Calculated properties

Formula  Symmetry  Case  Functional  Remark  Result
strontium rhodium oxide (SrRhO3)  #63  -  r2SCAN  -  mean field temperature 294 K; Curie Weiss temperature 294 K; magnon bandwidth 314 meV
Y5Ir2Bi  I4/mcm  -  r2SCAN  -  magnetisation 0.022 T; spin polarisation at Fermi level -4 %
copper magnesium vanadium oxide (CuMg2V2O8)  #14  -  r2SCAN  -  elastic constant (C46) 4.4 GPa
GeSi15C16  P3m1  (10-10) surface, against: water  r²SCAN+rVV10  -  surface semilocal ionisation energy 5.52 eV; surface semilocal electron affinity 3.26 eV
interfacial Mg occupying Ga or In lattice sites in the In0.5Ga0.5As/InP(001) heterostructure  -  1.43×10¹⁴/cm²  r2SCAN  -  energy relative to the main interface site (in place of Ga, in the interior of In0.5Ga0.5As) -0.07 eV
yttrium rhodium selenide (Y4RhSe3)  #65  -  r2SCAN  -  elastic constant (C44) 32.5 GPa; elastic constant (C55) 63.7 GPa; elastic constant (C66) 29.9 GPa
CuTeCl5  #85  -  r²SCAN+U+rVV10  -  volume 25.3 Å³/atom
cadmium tin arsenide (CdSn2As2)  #7  -  r²SCAN+rVV10  -  energy of formation -0.12 eV/atom
yttrium iridium boride (YIr2B2)  #70  (010) surface plane, slab thickness = 9.2 Å  r2SCAN  -  surface energy 1.99 J/m2
C20H13Br2Sb  #2  -  rVV10  doubtful: it relaxed to a cell whose proportions differ from the given one's by over 8%; without LO-TO splitting  top optical phonon 3116 cm-1
SnGe3O8  Cmmm  -  r2SCAN  -  volume 10.0 Å³/atom
MoGeAs  C2/m  -  r2SCAN  -  colour CIELAB (L*) 74; colour CIELAB (a*) 0.00; colour CIELAB (b*) -2; colour CIELAB (C*) 2
ordered Mg0.5Zn0.5Se0.25S0.75  #5  -  LDA  -  volume 21.3 Å³/atom
lithium lead magnesium oxide (Li2PbMg3O6)  #12  -  r2SCAN  -  nearest neighbours (Mg–O) 2.09 Å; nearest neighbours (Pb–O) 2.16 Å; nearest neighbours (Li–O) 2.19 Å
Fe3Co  Pmma  -  r2SCAN  -  states at the Fermi level per eV per atom of its element (Fe 3d) 0.29; states at the Fermi level per eV per atom of its element (Co 3d) 0.17
MnSbO2At  #11  -  r²SCAN+rVV10  -  field gradient Vzz (Mn) 3.15 ×10²¹ V/m²; field gradient's asymmetry (Mn) 0.40; quadrupole coupling size (Mn) 25.1 MHz; highest NQR line (Mn) 7.32 MHz; field gradient Vzz (Sb) -25.8 ×10²¹ V/m²; field gradient's asymmetry (Sb) 0.53
zirconium zinc carbide (Zr8ZnC4)  #87  -  r2SCAN  -  states at the Fermi level 0.57 per eV per atom
orthorhombic ZrGe2(010) on a TiO2(112) (I41/amd) substrate  -  -  r²SCAN+rVV10  -  shortest distance across 2.04 Å; interface dipole -1.67 eV
CrNa2H2F8  #12  -  r²SCAN+U  -  elastic constant (C11) 86.9 GPa; elastic constant (C12) 12.2 GPa; elastic constant (C13) 25.7 GPa; elastic constant (C22) 58.5 GPa; elastic constant (C23) 23.4 GPa; elastic constant (C33) 69.4 GPa
KPt5 intermetallic  #191  (10-10) surface plane  r2SCAN  -  surface energy 1.20 J/m2
FeRuPtGa intermetallic  #216  -  r2SCAN  -  volume 13.8 Å³/atom
Rh2Mg2Sn  P-3m1  -  PET-OMAD-S (machine-learned potential)  -  energy of formation -0.44 eV/atom
YPd3Au4 intermetallic  #71  -  r2SCAN  -  elastic constant (C44) 37.7 GPa; elastic constant (C55) 45.0 GPa; elastic constant (C66) 59.2 GPa
LiIrIn2 intermetallic  #225  -  r2SCAN  metallic, and in good metals electrons carry most of the heat  electronic thermal conductivity by Wiedemann Franz at 300 K 79 W/(m K); bulk over shear modulus 2.77; longitudinal sound speed 4.08 km/s; transverse sound speed 2.02 km/s; mean sound speed 2.26 km/s; Debye temperature 262 K; minimum lattice thermal conductivity 0.68 W/(m K)
CsCeBO3F2  #2  -  HSE06  -  theoretical least direct gap 3.58 eV
Li2CaMnI6  R3  -  r²SCAN+U+rVV10  -  mean Bader basin volume (Li) 4.2 Å³; mean Bader basin volume (Ca) 14.5 Å³; mean Bader basin volume (Mn) 13.8 Å³; mean Bader basin volume (I) 48.5 Å³
NiGeF4  #31  -  r²SCAN+U  -  hole mass (along a) 4.4 m_e; hole mass (along c) 5.8 m_e; hole mass (along b) 9.7 m_e
magnesium lead tin sulfide (MgPbSnS3)  #156  -  BEEF-vdW  -  elastic constant C13 40.31 GPa; elastic constant C33 96.74 GPa; elastic constant C44 38.27 GPa; Poisson's ratio (Hill average) 0.278; longitudinal speed of sound in a polycrystal 4.310 km/s; transverse speed of sound in a polycrystal 2.391 km/s
Li2Pt3B  P4332  -  r2SCAN  -  permittivity at 633 nm (ε1) -5.9; permittivity at 633 nm (ε2) 18
amorphous Si87Li13 oxide  -  -  r2SCAN  a learned potential made the glass  static dielectric constant 4.432
Cu4GeTe5  #166  -  r2SCAN  -  elastic constant C44 39.27 GPa; Poisson's ratio (Hill average) 0.311; longitudinal speed of sound in a polycrystal 3.909 km/s; transverse speed of sound in a polycrystal 2.046 km/s; elastic Debye temperature 245.4 K
NbTiCP  #164  -  r2SCAN  -  reflectance (450 nm) 49 %; reflectance (550 nm) 48 %; reflectance (633 nm) 51 %; reflectance (650 nm) 52 %